Simulation summary

NbIr on Ga2AsP(110) by r²SCAN => interface energy per unit area 0.75 J/m²
CuPb2 (Fm-3m) by PET-OMat-S (machine-learned potential) => volume per atom 26.0 Å³ per atom
monoclinic C₇H₅P (Pc) by r2SCAN+D3(BJ)-ATM => electron effective mass 2.19 m_0
rhombohedral Fe(H₂PO₄)₃ (R3̄c) by r2SCAN+U => modulus of elasticity in shear 17.4 GPa, elastic modulus 45.6 GPa, Poisson's ratio 0.31, ρ_calc 2.14 g/cm^3, K 40.0 GPa, universal elastic anisotropy index 2.5
Cu2CdGeTe4 (I-42m), Pr on Cd's site by r2SCAN+rVV10 with HSE06 band edges (remark: 4f levels left out) => E(+1/0) - E_VBM 0.67 eV, E_CBM - E(+1/0) 0.02 eV
hexagonal antiperovskite Ba₃SbN, missing antimony atom by r2SCAN+rVV10 with HSE06 band edges (remark: further charges may be stable) => unpaired-electron count n_unp at a net charge of +2 1, unpaired-electron count n_unp at a net charge of +1 0.00
monoclinic zinc phosphorus trisulfide (C2/m), substitutional arsenic on the sulfur site, on the 8j site with fractional coordinates 0.25, 0.33, 0.25 by r2SCAN+rVV10 with HSE06 band edges (remark: further charges may be stable) => E(+3/0) - E_VBM 0.64 eV, E_CBM - E(+3/0) 2.54 eV, E(0/-1) - E_VBM 1.23 eV, E_CBM - E(0/-1) 1.95 eV
Ag2CdSnSe2S2 (Fmm2), S vacancy by HSE (remark: further charges may be stable) => E(+2/0) - E_VBM 0.20 eV, E_CBM - E(+2/0) 0.70 eV